Simulation summary

Li<sub>2</sub>MgCr<sub>3</sub>O<sub>8</sub> [R-3m] by r²SCAN (remark: another spin order may be lower) => total spin moment 6.01 μB/formula unit
LiSiON [Pca21] by r²SCAN => total spin moment 0.00 μB/formula unit
Ag3SI [R3] by r²SCAN+D4 => total spin moment 0.00 μB/formula unit
CaAuIn [Pnma] by r²SCAN => total spin moment 0.00 μB/formula unit
copper aluminum disulfide [Pna2<sub>1</sub>] by r²SCAN => total spin moment 0.00 μB/formula unit
La<sub>3</sub>Ti<sub>4</sub>O<sub>12</sub> [Im-3] by r²SCAN => total spin moment 0.00 μB/formula unit
LiSn<sub>2</sub>As<sub>3</sub> [Cc] by r²SCAN+rVV10 => total spin moment 0.00 μB/formula unit
Pt3Ga2Al4 [P-3m1] by r²SCAN => total spin moment 0.00 μB/formula unit